crystal, symmetry, method, CBM effective mass [m_0]
RbK2ZrF7, "Cm, No. 8", DFT-r2SCAN, 0.86